At the DFT (PBEsol) level, YCuOSe (#129) shows a unit-cell volume of 126.8 Å³ and a number of atoms in the cell of 8.
According to PET-OMat-S (machine-learned potential), CoAu2AgIn2 (R3m) has a unit-cell volume (hexagonal axes, 18 atoms) of 388.4 Å³.
According to r²SCAN+rVV10, CoVO2(OH)2 (P21) has a unit-cell volume (16 atoms) of 128.8 Å³.
At the DFT (PBE) level, WO2 (#205) shows a unit-cell volume of 125.3 Å³ and a number of atoms in the cell of 12.
According to DFT (PBE), SnSiO4 (#20) has a unit-cell volume of 420.1 Å³ and a number of atoms in the cell of 24.
According to PBE+D3(BJ), BiNbSe4 (#187) has a unit-cell volume (Z = 1) of 144.2 Å³.
According to MACE-MPA-0 (machine-learned potential), Li2FeO2 (#71) (remark: doubtful: it relaxed to a cell whose proportions differ from the given one's by over 8%) has a unit-cell volume of 108.6 Å³ and a number of formula units Z of 2.
At the r²SCAN+rVV10 level, MgCl2 (#137) shows a unit-cell volume of 153.7 Å³ and a number of atoms in the cell of 6.
At the HSE06 hybrid DFT level, CrAs2 (P63/mmc) shows a unit-cell volume (Z = 2) of 99.08 Å³.
According to SevenNet-0 (machine-learned potential), TaCuZn2 (#65) has a unit-cell volume of 116.9 Å³ and a number of formula units Z of 2.
According to DFT (PBEsol), La2CuZrS6 (#225) has a unit-cell volume (Z = 4) of 843.0 Å³ and a volume per atom of 21.08 Å³.
At the SevenNet-0 (machine-learned potential) level, Sc3CoCu2 (#65) shows a unit-cell volume (Z = 2) of 199.1 Å³ and a volume per atom of 16.59 Å³.
At the r2SCAN meta-GGA level, Sr2BiSbO4BrCl (#6) shows a unit-cell volume of 222.5 Å³ and a number of formula units Z of 1.
According to SevenNet-0 (machine-learned potential), Mn2FePb (#123) has a unit-cell volume (Z = 1) of 62.76 Å³.
According to r²SCAN+rVV10, CuAlTe2 (I-42d) has a unit-cell volume of 432.5 Å³ and a number of atoms in the cell of 16.
According to PET-OMat-S (machine-learned potential), Ir3NiSi2 (#115) has a unit-cell volume of 87.02 Å³ and a number of formula units Z of 1.
According to r²SCAN+U+rVV10, K2MnBr4Cl2 (#12) has a unit-cell volume of 497.2 Å³ and a number of formula units Z of 2.
According to TM, Nb4AlC2P (#187) has a unit-cell volume of 111.6 Å³, a number of atoms in the cell of 8 and a volume per atom of 13.95 Å³.
According to PET-MAD-S 1.6 (machine-learned potential), SrCaMgAsSb (#36) has a unit-cell volume (Z = 4) of 588.5 Å³.
According to Stillinger-Weber (force field), Hg5S2Se2Te (#21) has a unit-cell volume of 1116 Å³ and a number of formula units Z of 4.
At the r²SCAN+rVV10 level, TlSrSCl (#160) shows a unit-cell volume (hexagonal axes) of 363.2 Å³ and a number of atoms in the cell of 12.
According to DFT (PBEsol), Ga4Al2PSb5 (R3) has a unit-cell volume (hexagonal axes, Z = 3) of 978.7 Å³.
According to PBE+D3(BJ), W3MoSe8 (#63) has a unit-cell volume of 952.3 Å³ and a number of formula units Z of 4.
At the DFT (PBE) level, Chevrel-phase LaMo6S8 shows a unit-cell volume (hexagonal axes) of 846.9 Å³ and a number of formula units Z of 3.